Formula; Symmetry; Theory; Remark; Result
monoclinic KCoSiO4; Cc, no. 9; PBE+U; -; magnetic moment 0.00 μB/formula unit
monoclinic CrTaSe5; P21/m, no. 11; r²SCAN+rVV10; -; magnetic moment per formula unit 2.84 μB
rhombohedral LiLaTe2; R-3m, no. 166; r²SCAN+rVV10; -; total magnetic moment per formula unit 0.00 μB
rhombohedral CaHf5TiTaCo7Sb7As; R3m, no. 160; r²SCAN; -; magnetic moment 0.00 μB/formula unit
rutile CrO2; P42/mnm, no. 136; r²SCAN+rVV10; -; magnetic moment per formula unit 2.00 μB
tetragonal Ag2CdGeO4; P4/nbm, no. 125; r²SCAN; -; net moment 0.00 μB/formula unit
Sc6HfTa2C6N3; P-3m1; r²SCAN; -; net magnetic moment 0.00 μB/formula unit
tetragonal Fe4Al3Ge; P4/mmm, no. 123; HSE06; "doubtful: the cells may be in different spin or electronic states, so their differences needn't come from the stated change; other calculations of this phase find no net moment"; total magnetic moment 1.90 μB/formula unit
BaCa2O3; P-3m1; r²SCAN; -; magnetic moment 0.00 μB per formula unit
Cu2CdWO6; Pbca; r²SCAN+U; -; net magnetic moment per f.u. 0.00 μ_B
monoclinic MoOCl2; C2/m, no. 12; BLYP; it relaxed far from the starting structure; net magnetic moment 0.00 μB/formula unit
CaCoC2O6; R-3; r²SCAN; other calculations of this phase find no net moment; net magnetic moment per f.u. 3.0 μ_B
Fe2O(CO3)2; C2/c; r²SCAN+U+rVV10; -; net moment 0.00 μB/formula unit
orthorhombic MnFeP; Pnma, no. 62; r²SCAN; -; total magnetic moment 4.0 μB per formula unit
monoclinic Mo2S3; P21/m, no. 11; r²SCAN; -; magnetic moment per formula unit 0.17 μB
TlPb2SbO4; Pmn21; r²SCAN+rVV10; -; total magnetic moment per formula unit 0.00 μB
orthorhombic YAcPdSe2S; Cmcm, no. 63; r²SCAN; -; total spin moment 0.00 μB/formula unit
orthorhombic EuAg; Pnma, no. 62; N12; -; magnetic moment 7.11 μB per formula unit
monoclinic Rb2CrSnCl6; C2/m, no. 12; r²SCAN+U+rVV10; -; total magnetic moment 0.00 μB per formula unit
monoclinic GaPO4; Cc, no. 9; r²SCAN0; -; magnetic moment per formula unit 0.00 μB
tetragonal ScPt8; I4/mmm, no. 139; r²SCAN+rVV10; -; net moment 0.00 μB/formula unit
trigonal Ni2Zn3Ga; P-3m1, no. 164; r²SCAN; -; net moment per formula unit 0.00 μB
trigonal MgCu2F6; P-31m, no. 162; vdW-DF-cx; another spin order may be lower; magnetic moment per formula unit 2.00 μB
orthorhombic RbNbO3; Imma, no. 74; r²SCAN; -; magnetic moment 0.00 μB per formula unit
K2GeTeO6; Imma; r²SCAN; -; magnetic moment 0.00 μB per formula unit
tetragonal CaLa2Fe3Ru3Si6; I-4m2, no. 119; r²SCAN; -; magnetic moment 0.00 μB/formula unit
tetragonal BaPt2B2; I4/mmm, no. 139; PBEsol; -; net magnetic moment 0.00 μB per formula unit
rhombohedral AlF3; -; r²SCAN; -; magnetic moment 0.00 μB per formula unit
SrAlO(BO3); Pccn; r²SCAN; -; net magnetic moment per f.u. 0.00 μ_B
LiNiPO4; Pnma; AM05; in its own antiferromagnetic order; net magnetic moment 0.00 μB/formula unit
MgMoN2; P63/mmc; HSE06; -; net magnetic moment per f.u. 0.00 μ_B
orthorhombic Sr3Cu3Mn2O4S3; Pmm2, no. 25; r²SCAN; -; magnetic moment 0.02 μB per formula unit